Computed values

According to r2SCAN meta-GGA, cubic BaO3Zr has a scattering efficiency of the strongest Raman line of 0 ×10⁻⁹ per cm per sr, a Raman efficiency summed over all modes of 0 ×10⁻⁹ per cm per sr and an average electronic dielectric constant of 4.48. Measurements on BaO3Zr (Pm-3m) find an electronic permittivity of 4.